Computed values

At the r²SCAN level, RuRh4In5 (space group P4/mmm) shows a mean Bader basin volume V_Bader of Ru of 17.9 Å3, a mean Bader basin volume V_Bader of Rh of 18.0 Å3 and a mean Bader basin volume V_Bader of In of 14.9 Å3.

At the r²SCAN level, HoScO2Se (space group P21/m) shows a mean Bader basin volume V_Bader of Ho of 14.0 Å3, a mean Bader basin volume V_Bader of Sc of 9.7 Å3, a mean Bader basin volume V_Bader of O of 13.0 Å3 and a mean Bader basin volume V_Bader of Se of 35.0 Å3.

At the r²SCAN level, Ba15Sr4Ca intermetallic (space group P4/mmm) shows a mean Bader basin volume V_Bader of Ba of 58.2 Å3, a mean Bader basin volume V_Bader of Sr of 70.9 Å3 and a mean Bader basin volume V_Bader of Ca of 78.5 Å3.

At the r²SCAN level, the copper iridium sulfide CuIrS2 (space group C2/m) shows a mean Bader basin volume V_Bader of Cu of 14.7 Å3, a mean Bader basin volume V_Bader of Ir of 15.6 Å3 and a mean Bader basin volume V_Bader of S of 18.2 Å3.

At the r²SCAN level, the sodium thallium magnesium fluoride NaTlMgF6 (space group P42nm) shows a mean Bader basin volume V_Bader of Na of 7.8 Å3, a mean Bader basin volume V_Bader of Tl of 15.2 Å3, a mean Bader basin volume V_Bader of Mg of 4.6 Å3 and a mean Bader basin volume V_Bader of F of 15.6 Å3.

According to r²SCAN+rVV10, HgZn2In2I6 (space group P-1) has a mean Bader basin volume V_Bader of Hg of 38.1 Å3, a mean Bader basin volume V_Bader of Zn of 15.0 Å3, a mean Bader basin volume V_Bader of In of 30.8 Å3 and a mean Bader basin volume V_Bader of I of 45.9 Å3.

According to r²SCAN, RbH3As4O12 (space group P1) has a mean Bader basin volume V_Bader of Rb of 26.5 Å3, a mean Bader basin volume V_Bader of H of 1.6 Å3, a mean Bader basin volume V_Bader of As of 6.7 Å3 and a mean Bader basin volume V_Bader of O of 15.7 Å3.

At the r²SCAN level, MgSn2 intermetallic (space group Fddd) shows a mean Bader basin volume V_Bader of Mg of 8.0 Å3 and a mean Bader basin volume V_Bader of Sn of 33.3 Å3.

According to r²SCAN+rVV10, SnNTe (space group P21/c) has a mean Bader basin volume V_Bader of Sn of 28.3 Å3, a mean Bader basin volume V_Bader of N of 18.9 Å3 and a mean Bader basin volume V_Bader of Te of 42.5 Å3.

At the r²SCAN level, Mg2NiRh intermetallic (space group P4/mmm) shows a mean Bader basin volume V_Bader of Mg of 5.2 Å3, a mean Bader basin volume V_Bader of Ni of 21.6 Å3 and a mean Bader basin volume V_Bader of Rh of 24.9 Å3.

At the r²SCAN level, the potassium copper oxide KCuO (space group I4/mmm) shows a mean Bader basin volume V_Bader of K of 20.9 Å3, a mean Bader basin volume V_Bader of Cu of 21.9 Å3 and a mean Bader basin volume V_Bader of O of 15.2 Å3.

According to r²SCAN, ZrTiV4 intermetallic (space group I-4m2) has a mean Bader basin volume V_Bader of Zr of 16.2 Å3, a mean Bader basin volume V_Bader of Ti of 12.5 Å3 and a mean Bader basin volume V_Bader of V of 16.8 Å3.

At the r²SCAN level, BaNiIrZn (space group R3m) shows a mean Bader basin volume V_Bader of Ba of 28.3 Å3, a mean Bader basin volume V_Bader of Ni of 15.8 Å3, a mean Bader basin volume V_Bader of Ir of 27.6 Å3 and a mean Bader basin volume V_Bader of Zn of 15.6 Å3.

At the r²SCAN level, the tantalum gallium carbide Ta10Ga6C (space group P-31m) shows a mean Bader basin volume V_Bader of Ta of 15.6 Å3, a mean Bader basin volume V_Bader of Ga of 16.8 Å3 and a mean Bader basin volume V_Bader of C of 11.8 Å3.

At the r²SCAN+rVV10 level, the sodium strontium iridium chloride NaSrIrCl6 (space group P-31c) shows a mean Bader basin volume V_Bader of Na of 9.7 Å3, a mean Bader basin volume V_Bader of Sr of 19.0 Å3, a mean Bader basin volume V_Bader of Ir of 15.0 Å3 and a mean Bader basin volume V_Bader of Cl of 30.5 Å3.

According to r²SCAN, the scandium tin selenide Sc6SnSe5 (space group C2/m) has a mean Bader basin volume V_Bader of Sc of 11.7 Å3, a mean Bader basin volume V_Bader of Sn of 35.2 Å3 and a mean Bader basin volume V_Bader of Se of 29.9 Å3.

At the r²SCAN level, Y2Pt2Zn intermetallic (space group Immm) shows a mean Bader basin volume V_Bader of Y of 15.6 Å3, a mean Bader basin volume V_Bader of Pt of 27.2 Å3 and a mean Bader basin volume V_Bader of Zn of 17.1 Å3.

At the r²SCAN level, WCr5 (space group Cmmm) shows a mean Bader basin volume V_Bader of W of 18.0 Å3 and a mean Bader basin volume V_Bader of Cr of 12.3 Å3.

According to r²SCAN+rVV10, Cs2PaI2Cl4 (space group I4/mmm) has a mean Bader basin volume V_Bader of Cs of 40.2 Å3, a mean Bader basin volume V_Bader of Pa of 20.1 Å3, a mean Bader basin volume V_Bader of I of 49.5 Å3 and a mean Bader basin volume V_Bader of Cl of 35.0 Å3.

According to r²SCAN, the praseodymium ruthenium oxide Pr3RuO7 (space group Amm2) has a mean Bader basin volume V_Bader of Pr of 17.0 Å3, a mean Bader basin volume V_Bader of Ru of 9.9 Å3 and a mean Bader basin volume V_Bader of O of 13.8 Å3.

According to r²SCAN, Sr2CoGa3 intermetallic (space group P63/mmc) has a mean Bader basin volume V_Bader of Sr of 19.4 Å3, a mean Bader basin volume V_Bader of Co of 18.9 Å3 and a mean Bader basin volume V_Bader of Ga of 24.3 Å3.

According to r²SCAN+rVV10, C4H9Br2NO2 (space group P212121) has a mean Bader basin volume V_Bader of C of 7.5 Å3, a mean Bader basin volume V_Bader of H of 5.2 Å3, a mean Bader basin volume V_Bader of O of 16.4 Å3, a mean Bader basin volume V_Bader of N of 13.1 Å3 and a mean Bader basin volume V_Bader of Br of 39.7 Å3.

At the r²SCAN level, Sr2RhPt intermetallic (space group Amm2) shows a mean Bader basin volume V_Bader of Sr of 21.4 Å3, a mean Bader basin volume V_Bader of Rh of 32.8 Å3 and a mean Bader basin volume V_Bader of Pt of 35.4 Å3.

At the r²SCAN+rVV10 level, Ba6Rh2PBr3 (space group C2/m) shows a mean Bader basin volume V_Bader of Ba of 29.4 Å3, a mean Bader basin volume V_Bader of Rh of 38.2 Å3, a mean Bader basin volume V_Bader of P of 40.8 Å3 and a mean Bader basin volume V_Bader of Br of 42.4 Å3.

According to r²SCAN, Y2ScSn2 intermetallic (space group P4/mbm) has a mean Bader basin volume V_Bader of Y of 18.7 Å3, a mean Bader basin volume V_Bader of Sc of 19.9 Å3 and a mean Bader basin volume V_Bader of Sn of 38.6 Å3.

According to r²SCAN, Sc13Ni6In intermetallic (space group R-3m) has a mean Bader basin volume V_Bader of Sc of 14.0 Å3, a mean Bader basin volume V_Bader of Ni of 24.3 Å3 and a mean Bader basin volume V_Bader of In of 40.9 Å3.

According to r²SCAN, CrZn6 intermetallic (space group Fm-3m) has a mean Bader basin volume V_Bader of Cr of 12.4 Å3 and a mean Bader basin volume V_Bader of Zn of 15.8 Å3.

At the r²SCAN level, the calcium lanthanum ruthenium oxide Ca2LaRuO6 (space group Pc) shows a mean Bader basin volume V_Bader of Ca of 11.5 Å3, a mean Bader basin volume V_Bader of La of 18.1 Å3, a mean Bader basin volume V_Bader of Ru of 9.7 Å3 and a mean Bader basin volume V_Bader of O of 13.6 Å3.

At the r²SCAN level, Ba3Ga4Sn4 intermetallic (space group Immm) shows a mean Bader basin volume V_Bader of Ba of 30.0 Å3, a mean Bader basin volume V_Bader of Ga of 25.6 Å3 and a mean Bader basin volume V_Bader of Sn of 33.8 Å3.

At the r²SCAN level, Ba3SnTa2O9 (space group P-3m1) shows a mean Bader basin volume V_Bader of Ba of 23.4 Å3, a mean Bader basin volume V_Bader of Sn of 17.3 Å3, a mean Bader basin volume V_Bader of Ta of 9.1 Å3 and a mean Bader basin volume V_Bader of O of 14.0 Å3.

According to r²SCAN, GaTiV3Se8 (space group R3m) has a mean Bader basin volume V_Bader of Ga of 15.0 Å3, a mean Bader basin volume V_Bader of Ti of 9.8 Å3, a mean Bader basin volume V_Bader of V of 10.5 Å3 and a mean Bader basin volume V_Bader of Se of 27.8 Å3.

At the r²SCAN level, HfPd3Al2 intermetallic (space group P-3m1) shows a mean Bader basin volume V_Bader of Hf of 12.7 Å3, a mean Bader basin volume V_Bader of Pd of 21.4 Å3 and a mean Bader basin volume V_Bader of Al of 8.4 Å3.